Simulation summary

compound & space group & functional & remark & result \\
\hline
Mg2Zn2SSe3 & P3m1, #156 & PBEsol & - & volume of the conventional unit cell 186.7 Å³; number of formula units Z 1 \\
VNiGa & P63/mmc, #194 & PBEsol & - & unit-cell volume (Z = 2) 74.04 Å³; volume per atom 12.34 Å³ \\
ordered Mg0.2Cd0.8Se & I-4, #82 & PET-OMAD-S+D3(BJ) (machine-learned potential) & - & conventional cell volume 536.9 Å³; number of atoms in the cell 20 \\
Mg2Pd3In3 & P63/mcm, #193 & MS2 & - & unit cell volume (Z = 2) 291.5 Å³; volume per atom 18.22 Å³ \\
Tl2Si2O7 & P41212 & r2SCAN & - & volume of the conventional unit cell (44 atoms) 530.2 Å³; volume per atom 12.05 Å³ \\
AgGaSSe & R3m, #160 & PBE+D3(BJ) & - & cell volume V (hexagonal axes, 12 atoms) 261.8 Å³ \\
Ti4V3MoN4 & Pmm2, #25 & PBEsol & - & volume of the conventional unit cell 140.2 Å³; number of formula units Z 1; volume per atom 11.68 Å³ \\
AgO & P42/mmc & r2SCAN & - & volume of the conventional unit cell 58.08 Å³; number of atoms in the cell 4 \\
EuUTe4 & Imm2 & r2SCAN+rVV10 & - & unit-cell volume 378.8 Å³; number of formula units Z 2 \\
BaCdSb2 & P4/nmm, #129 & LC-ωPBE & - & volume of the unit cell (8 atoms) 250.7 Å³; volume per atom 31.34 Å³ \\
ordered Zr4Mo0.5W0.5Ge3 & I-42m, #121 & r2SCAN+rVV10 & - & cell volume V (32 atoms) 585.9 Å³ \\
Sr2CoO2Cl2 & I4/mmm, #139 & r2SCAN+rVV10 & - & unit cell volume 244.8 Å³; number of atoms in the cell 14 \\
Y2PtZn & P4/mmm, #123 & PET-OMat-S (machine-learned potential) & - & conventional cell volume 88.60 Å³; number of formula units Z 1; volume per atom 22.15 Å³ \\
Hg6TlIn4 & P4/mmm & r2SCAN & - & conventional cell volume (11 atoms) 298.5 Å³; volume per atom 27.14 Å³ \\
NbSi2CGe2 & P3m1 & PBE & - & conventional cell volume (6 atoms) 95.23 Å³; volume per atom 15.87 Å³ \\
Lu2ScInN & P4/mmm, #123 & PET-OMat-S (machine-learned potential) & - & cell volume (5 atoms) 98.44 Å³ \\
CsHg2GaSe4 & I222 & r2SCAN+D3(BJ)-ATM & - & unit cell volume 511.6 Å³; number of formula units Z 2; volume per atom 31.97 Å³ \\
Ag5HF4 & R-3m, #166 & r2SCAN & - & unit cell volume (hexagonal axes) 403.4 Å³; number of formula units Z 3 \\
B2 RhY & - & PET-OMAD-S (machine-learned potential) & - & conventional cell volume (2 atoms) 38.61 Å³ \\
NiInGe & I41/acd, #142 & r2SCAN & - & cell volume V (Z = 16) 797.8 Å³ \\
Y2Mg7S10 & C2/m & PBE & - & unit cell volume 758.9 Å³; number of atoms in the cell 38 \\
Rb2GaH5 & I4mm, #107 & HSE06 & - & unit cell volume 297.7 Å³; number of formula units Z 2; volume per atom 18.61 Å³ \\
Ag2HgSiSe4 & I-4, #82 & r2SCAN+rVV10 & - & volume of the unit cell (16 atoms) 407.2 Å³; volume per atom 25.45 Å³ \\
Al2BAs3 & P3m1, #156 & PET-MAD-S 1.6 (machine-learned potential) & - & unit cell volume 119.1 Å³; number of formula units Z 1 \\
NiAs-type scandium monotelluride & - & r2SCAN+rVV10 & - & conventional cell volume 101.5 Å³; number of atoms in the cell 4 \\
AgAl4 & R-3m, #166 & r2SCAN+D3(BJ) & - & volume of the conventional unit cell (hexagonal axes) 238.4 Å³; number of formula units Z 3 \\
Sn2BiSbSe5 & Cm, #8 & SevenNet-0 (machine-learned potential) & - & volume of the conventional unit cell (Z = 2) 539.1 Å³; volume per atom 29.95 Å³ \\
ordered Zr0.25Hf0.75C & Cmmm, #65 & optB88-vdW & - & volume of the conventional unit cell (16 atoms) 203.0 Å³ \\
KInS & P21/m & LDA & doubtful: it relaxed to a cell whose proportions differ from the given one's by over 8% & unit cell volume 161.7 Å³; number of atoms in the cell 6 \\
Cd3Hg2Se2Te3 & Cm, #8 & MACE-MPA-0 (machine-learned potential) & - & cell volume 688.2 Å³; number of formula units Z 2 \\
LuAuSn & F-43m, #216 & SevenNet-0 (machine-learned potential) & - & unit cell volume (Z = 4) 295.2 Å³; volume per atom 24.60 Å³ \\
Sc2Ge2Se5 & P-3m1, #164 & rVV10 & - & cell volume V 219.4 Å³; number of atoms in the cell 9 \\